Simulation summary

PBEsol gives MnRu2Co (I4/mmm) (on the lattice of MnFe2Co) (remark: doubtful) a net magnetic moment μ of 0.14 μB per atom.
GAM gives Fe5CoNi (Cm) (-4.5% biaxial strain in the (100) plane, other dimensions held) a net magnetic moment μ of 2.35 μB per atom.
HSE06 gives Mg2MnI3Br3 (P1, no. 1) a net magnetic moment μ of 0.56 μB per atom.
r²SCAN+rVV10 gives VS2 (vanadium(IV) sulfide) (R3m, no. 160) a net magnetic moment μ of 0.00 μB per atom.
r²SCAN+U gives SrMnIrO6 (P312, no. 149) a net magnetic moment μ of 0.00 μB per atom.
r²SCAN gives UIr2Si2 (I4/mmm, no. 139) a net magnetic moment μ of 0.00 μB per atom.
r²SCAN predicts that kappa-Hf9W4Co has a net magnetic moment μ of 0.00 μB per atom.
r²SCAN predicts that Zr3FeCo8 (R3m) has a net magnetic moment μ of 1.06 μB per atom.
r²SCAN gives Lu2MoO6 (P321, no. 150) a net magnetic moment μ of 0.00 μB per atom.
r²SCAN predicts that Mg3MoN4 (Pmmn, no. 59) has a net magnetic moment μ of 0.00 μB per atom.
r²SCAN+rVV10 predicts that ordered Ge0.5Si0.5As (Pnma, no. 62) has a net magnetic moment μ of 0.00 μB per atom.
r²SCAN gives YCoB2 (Pnma) a net magnetic moment μ of 0.00 μB per atom.
r²SCAN+U gives CaMnO3 (Pnma) a net magnetic moment μ of 0.00 μB per atom.
r²SCAN gives NaAu3Hf2O6 (C2/m) a net magnetic moment μ of 0.00 μB per atom.
r²SCAN predicts that Zn2In2NbN5 (Cmc21) (remark: the magnetic order is undecided) has a net magnetic moment μ of 0.03 μB per atom.
r²SCAN gives La2MnSi (Amm2, no. 38) a net magnetic moment μ of 0.74 μB per atom.
r²SCAN+rVV10 gives Ho3AsSeS (C2/m, no. 12) (remark: 4f moments left out) a net magnetic moment μ of 0.00 μB per atom.
r²SCAN gives LaNiAl6 (P4/mmm) a net magnetic moment μ of 0.00 μB per atom.
r²SCAN+U gives Fe5O3F7 (P1, no. 1) a net magnetic moment μ of 0.00 μB per atom.
r²SCAN gives NaAuS (C2/m, no. 12) a net magnetic moment μ of 0.00 μB per atom.
r²SCAN+rVV10 gives Li2LaNpTe4 (P2/m, no. 10) a net magnetic moment μ of 0.00 μB per atom.
r²SCAN predicts that ScMg2Co (P4mm, no. 99) has a net magnetic moment μ of 0.14 μB per atom.
r²SCAN predicts that Fe4PdPt3 (Pmmm, no. 47) has a net magnetic moment μ of 1.78 μB per atom.
PBEsol predicts that FePd3Si2 (P2_1/m, no. 11) has a net magnetic moment μ of 0.00 μB per atom.
r²SCAN predicts that TiCoPt6 (P4/mmm) has a net magnetic moment μ of 0.40 μB per atom.
r²SCAN predicts that CsRuIr2As3 (C2, no. 5) has a net magnetic moment μ of 0.00 μB per atom.
r²SCAN gives LaRh2Ga2 (P4/nmm) a net magnetic moment μ of 0.00 μB per atom.
r²SCAN predicts that CaCo2O4 (P2_1/m, no. 11) has a net magnetic moment μ of 0.00 μB per atom.
r²SCAN gives HfNbCu2 (P3m1, no. 156) a net magnetic moment μ of 0.00 μB per atom.
r²SCAN+rVV10 gives FrNpSe3 (Pm-3m, no. 221) a net magnetic moment μ of 0.40 μB per atom.
r²SCAN gives IrSi64 (P-43m, no. 215) a net magnetic moment μ of 0.01 μB per atom.
r²SCAN gives Fe2O5 (C2/m, no. 12) (remark: not the ground state) a net magnetic moment μ of 0.87 μB per atom.